Task: estimate the r²SCAN result for Fe2NiPt3 (#123).
Answer: electric field gradient (EFG) V_zz at iron nuclei 2.28 ×10²¹ V/m², Fe quadrupolar asymmetry parameter η_Q 0.00 and Ni quadrupolar asymmetry parameter η_Q 0.00